With HSE06, we obtain for AtMgNaNiO6 (space group P312) a sizes of the largest moments within atomic spheres (Ni) of 1.72 μB.
Calculations on Rb2TlPbF6 (space group C2) with HSE06 yield a sizes of the largest moments within atomic spheres (Tl) of 0.23 μB.
With HSE06, we obtain for IrO4Ru (space group Cmmm) a sizes of the largest moments within atomic spheres (Ru) of 0.97 μB and a sizes of the largest moments within atomic spheres (Ir) of 0.43 μB.
With HSE06, we obtain for IrNiScSi2 (space group I-4m2) a sizes of the largest moments within atomic spheres (Ni) of 0.54 μB.
With HSE06, we obtain for Rb2LiFeMo3O12 (space group Pnma) a sizes of the largest moments within atomic spheres (Fe) of 4.05 μB.
Calculations on BaCl6V2 (space group P-31m) with HSE06 yield a sizes of the largest moments within atomic spheres (V) of 2.51 μB.
With HSE06, we obtain for Co3F8Ni (space group P1) a sizes of the largest moments within atomic spheres (Co) of 2.60 μB and a sizes of the largest moments within atomic spheres (Ni) of 1.73 μB.
Calculations on O2V (space group I4/m) with HSE06 yield a sizes of the largest moments within atomic spheres (V) of 0.79 μB.
Calculations on CdCl6Na2Ni (space group R3) with HSE06 yield a sizes of the largest moments within atomic spheres (Ni) of 1.71 μB.
With HSE06, we obtain for rhombohedral CuS4Ti2 a sizes of the largest moments within atomic spheres (Ti) of 0.81 μB.
With HSE06, we obtain for KO8Rb3Ru2 (space group P-3m1) a sizes of the largest moments within atomic spheres (Ru) of 0.82 μB and a sizes of the largest moments within atomic spheres (O) of 0.17 μB.
With HSE06, we obtain for CoSiF6·6H2O (space group P-1) a sizes of the largest moments within atomic spheres (Co) of 2.66 μB.
Calculations on Na4Ag3PbF12 (space group Im-3) with HSE06 yield a sizes of the largest moments within atomic spheres (Ag) of 0.60 μB.
With HSE06, we obtain for BaF8InNa2 (space group P2/m) a sizes of the largest moments within atomic spheres (F) of 0.48 μB.
Calculations on F6K2NaV (space group R-3m) with HSE06 yield a sizes of the largest moments within atomic spheres (V) of 1.54 μB.
With HSE06, we obtain for CsTlNiBr6 (space group P312) a sizes of the largest moments within atomic spheres (Ni) of 1.66 μB.